Calculated properties

crystal & space group & method & result \\
\hline
orthorhombic SrPbO3 & Pnma & r2SCAN & conventional cell volume (20 atoms) 295.2 Å³ \\
rutile-type SiO$_{2}$ & - & PET-MAD-S 1.6 (machine-learned potential) & unit-cell volume (6 atoms) 46.75 Å³ \\